Calculated properties

[band alignment in G0W0 (on r2SCAN's bands)] Ho(TeO3)Cl (Pnma), (010) slab (remark: 4f levels left out): surface ionisation potential of the most stable crystal face from one-shot GW = 8.88 eV, EA (G0W0, most stable surface) = 2.65 eV
[DFT (r2SCAN)] calcium beryllium nitride Ca2BeN2 (I4/mmm), (100) slab, 7.0 Å film: surface energy = 1.51 J m⁻²
[DFT (LDA)] CsCl-type RhIn (Pm-3m), -3% biaxial strain in the (001) plane: electronic density of states near the Fermi level (within about 0.2 eV) = 0.312 states/eV per atom, ⟨vF⟩ = 7.204 10⁵ m/s, average of the two in-plane principal stresses (tension taken as positive) = -0.827 GPa
[DFT (r2SCAN)] barium copper ruthenium oxide Ba2CuRuO6 (P4/mmm): formation energy = -1.85 eV atom⁻¹
[r2SCAN+U] calcium titanium oxide CaTi2O4 (Cmcm), neutral point defect Vac_Ca, Ca-rich: change in total magnetic moment = 0.0 Bohr magnetons
[WC] ordered SrAs1.5P1.5 (Cm) (remark: doubtful: it includes the strain energy of another functional's geometry): E_mix (ref. SrP3 and SrAs3, both C2/m) = 32.65 meV atom⁻¹
[DFT (r2SCAN)] thorium tantalum oxide Th2Ta6O19 (P63/mcm): EFG tensor eigenvalue Vzz for Th = 28.6 ×10²¹ V/m², ηQ(Th) = 0.00, Th NQCC (absolute value) = 2153 MHz, highest Th NQR frequency = 646 MHz, EFG tensor eigenvalue Vzz for Ta = 31.1 ×10²¹ V/m², ηQ(Ta) = 0.46
[DFT (r2SCAN)] zirconium nickel copper phosphide Zr4NiCuP2 (Pm): Bader partial charge averaged over Zr sites = 1.46 e, Bader partial charge averaged over Ni sites = -1.33 e, Bader partial charge averaged over Cu sites = -1.19 e, Bader partial charge averaged over P sites = -1.66 e